DFT results

At the MEAM (force field) level, MnFeNi4 (space group Pmmm) (remark: doubtful: it relaxed to a cell whose proportions differ from the given one's by over 8%) shows a cell volume per atom of 11 A^3/atom.